* Pt3Al (space group Pmmn): DFT (r2SCAN) volume 14.9 Å³ per atom
* C9H10Br2O (space group P-1): r2SCAN+rVV10 electron mass (at 20° from b) 0.86 m_e, electron mass (at 19° from the normal to the bc plane) 1.9 m_e, electron mass (at 17° from c) 3.0 m_e